At the r²SCAN + SOC level, electron carriers in γ0-MgLi₂SiO₄ shows a 300 K Seebeck coefficient when doped to 1e+18 carriers per cubic centimeter of -407 uV/K, a 300 K Seebeck coefficient when doped to 1e+19 carriers per cubic centimeter of -216 uV/K and a 300 K Seebeck coefficient when doped to 1e+20 carriers per cubic centimeter of -69 uV/K.

According to HSE06 + SOC, electrons in Ca2SeS in R-3m has a 300 K Seebeck coefficient when doped to 1e+18 carriers per cubic centimeter of -492 uV/K, a 300 K Seebeck coefficient when doped to 1e+19 carriers per cubic centimeter of -297 uV/K, a 300 K Seebeck coefficient when doped to 1e+20 carriers per cubic centimeter of -122 uV/K and a 300 K Seebeck coefficient when doped to 1e+21 carriers per cubic centimeter of -31 uV/K.

At the r²SCAN + SOC level, electron carriers in monoclinic Ag₄K₂S₃ in No. 12 (remark: The undoped crystal's own electrons and holes change the coefficient by 10 μV/K or more up to 10¹⁸ per cm³ at 600 K and up to 10¹⁹ at 900 K, and the second set's often at heavier doping and lower temperature too. Those values hang on the gap, and on giving electrons and holes the same relaxation time. r2SCAN usually makes a gap too narrow. HSE06 gives these bands a gap of 0.88 eV) shows a 300 K Seebeck coefficient when doped to 1e+18 carriers per cubic centimeter of -345 uV/K, a 300 K Seebeck coefficient when doped to 1e+19 carriers per cubic centimeter of -164 uV/K and a 300 K Seebeck coefficient when doped to 1e+20 carriers per cubic centimeter of -54 uV/K.

At the HSE06 hybrid DFT level, electron carriers in trigonal Pr₂O₂S in No. 164 shows a 300 K Seebeck coefficient when doped to 1e+18 carriers per cubic centimeter of -494 uV/K, a 300 K Seebeck coefficient when doped to 1e+19 carriers per cubic centimeter of -299 uV/K, a 300 K Seebeck coefficient when doped to 1e+20 carriers per cubic centimeter of -125 uV/K and a 300 K Seebeck coefficient when doped to 1e+21 carriers per cubic centimeter of -33 uV/K.

At the r²SCAN + SOC level, electron carriers in monoclinic Lu₂Si₂O₇ in No. 12 shows a 300 K Seebeck coefficient when doped to 1e+18 carriers per cubic centimeter of -400 uV/K, a 300 K Seebeck coefficient when doped to 1e+19 carriers per cubic centimeter of -210 uV/K and a 300 K Seebeck coefficient when doped to 1e+20 carriers per cubic centimeter of -67 uV/K.

At the r²SCAN + SOC level, electron carriers in rhombohedral AlGaO₃ in No. 155 shows a 300 K Seebeck coefficient when doped to 1e+18 carriers per cubic centimeter of -355 uV/K, a 300 K Seebeck coefficient when doped to 1e+19 carriers per cubic centimeter of -170 uV/K and a 300 K Seebeck coefficient when doped to 1e+20 carriers per cubic centimeter of -48 uV/K.

According to HSE06 + SOC, p-type carriers in hexagonal La₂O₂S has a 300 K Seebeck coefficient when doped to 1e+18 carriers per cubic centimeter of 573 uV/K, a 300 K Seebeck coefficient when doped to 1e+19 carriers per cubic centimeter of 377 uV/K, a 300 K Seebeck coefficient when doped to 1e+20 carriers per cubic centimeter of 198 uV/K and a 300 K Seebeck coefficient when doped to 1e+21 carriers per cubic centimeter of 78 uV/K.

At the r²SCAN + SOC level, p-type carriers in tetragonal In₂CdSe₄ in No. 121 shows a 300 K Seebeck coefficient when doped to 1e+18 carriers per cubic centimeter of 450 uV/K, a 300 K Seebeck coefficient when doped to 1e+19 carriers per cubic centimeter of 270 uV/K, a 300 K Seebeck coefficient when doped to 1e+20 carriers per cubic centimeter of 146 uV/K and a 300 K Seebeck coefficient when doped to 1e+21 carriers per cubic centimeter of 55 uV/K.

According to r²SCAN + SOC, p-type carriers in hexagonal GaCdSm in No. 189 (remark: The undoped crystal's own electrons and holes change the coefficient by 10 μV/K or more up to 10²⁰ per cm³ at 300 K, up to 10²¹ at 600 K and up to 10²¹ at 900 K, and the second set's often at heavier doping and lower temperature too. Those values, of which some even have their sign reversed, hang on the overlap, and on giving electrons and holes the same relaxation time. r2SCAN can close a real gap. In the DFT code and without spin-orbit coupling, HSE06 gives these bands no gap) has a 300 K Seebeck coefficient when doped to 1e+18 carriers per cubic centimeter of -17 uV/K, a 300 K Seebeck coefficient when doped to 1e+19 carriers per cubic centimeter of -18 uV/K, a 300 K Seebeck coefficient when doped to 1e+20 carriers per cubic centimeter of -19 uV/K and a 300 K Seebeck coefficient when doped to 1e+21 carriers per cubic centimeter of 30 uV/K.

At the r²SCAN + SOC level, p-type carriers in monoclinic BeAs₂ in No. 14 (remark: The undoped crystal's own electrons and holes change the coefficient by 10 μV/K or more up to 10¹⁸ per cm³ at 900 K, and the second set's often at heavier doping and lower temperature too. Those values hang on the gap, and on giving electrons and holes the same relaxation time. r2SCAN usually makes a gap too narrow. HSE06 gives these bands a gap of 1.40 eV) shows a 300 K Seebeck coefficient when doped to 1e+18 carriers per cubic centimeter of 487 uV/K, a 300 K Seebeck coefficient when doped to 1e+19 carriers per cubic centimeter of 292 uV/K, a 300 K Seebeck coefficient when doped to 1e+20 carriers per cubic centimeter of 114 uV/K and a 300 K Seebeck coefficient when doped to 1e+21 carriers per cubic centimeter of 27 uV/K.

At the r²SCAN + SOC level, electrons in LiMo2O5(AsO4) in Pmmn shows a 300 K Seebeck coefficient when doped to 1e+18 carriers per cubic centimeter of -668 uV/K, a 300 K Seebeck coefficient when doped to 1e+19 carriers per cubic centimeter of -470 uV/K, a 300 K Seebeck coefficient when doped to 1e+20 carriers per cubic centimeter of -273 uV/K and a 300 K Seebeck coefficient when doped to 1e+21 carriers per cubic centimeter of -92 uV/K.

At the HSE06 + SOC level, p-type carriers in monoclinic AsSeS in No. 12 shows a 300 K Seebeck coefficient when doped to 1e+18 carriers per cubic centimeter of 600 uV/K, a 300 K Seebeck coefficient when doped to 1e+19 carriers per cubic centimeter of 404 uV/K, a 300 K Seebeck coefficient when doped to 1e+20 carriers per cubic centimeter of 219 uV/K and a 300 K Seebeck coefficient when doped to 1e+21 carriers per cubic centimeter of 83 uV/K.

According to HSE06 + SOC, electrons in AgCuS in Cmcm has a 300 K Seebeck coefficient when doped to 1e+18 carriers per cubic centimeter of -458 uV/K, a 300 K Seebeck coefficient when doped to 1e+19 carriers per cubic centimeter of -262 uV/K, a 300 K Seebeck coefficient when doped to 1e+20 carriers per cubic centimeter of -113 uV/K and a 300 K Seebeck coefficient when doped to 1e+21 carriers per cubic centimeter of -54 uV/K.

According to HSE06 + SOC, electron carriers in elpasolite BiNaRb₂F₆ has a 300 K Seebeck coefficient when doped to 1e+18 carriers per cubic centimeter of -677 uV/K, a 300 K Seebeck coefficient when doped to 1e+19 carriers per cubic centimeter of -479 uV/K, a 300 K Seebeck coefficient when doped to 1e+20 carriers per cubic centimeter of -285 uV/K and a 300 K Seebeck coefficient when doped to 1e+21 carriers per cubic centimeter of -119 uV/K.

According to r²SCAN + SOC, electrons in La2O2Se in P-3m1 has a 300 K Seebeck coefficient when doped to 1e+18 carriers per cubic centimeter of -571 uV/K, a 300 K Seebeck coefficient when doped to 1e+19 carriers per cubic centimeter of -374 uV/K, a 300 K Seebeck coefficient when doped to 1e+20 carriers per cubic centimeter of -191 uV/K and a 300 K Seebeck coefficient when doped to 1e+21 carriers per cubic centimeter of -71 uV/K.

According to r²SCAN + SOC, electron carriers in orthorhombic RbBF₄ in No. 62 has a 300 K Seebeck coefficient when doped to 1e+18 carriers per cubic centimeter of -422 uV/K, a 300 K Seebeck coefficient when doped to 1e+19 carriers per cubic centimeter of -230 uV/K and a 300 K Seebeck coefficient when doped to 1e+20 carriers per cubic centimeter of -77 uV/K.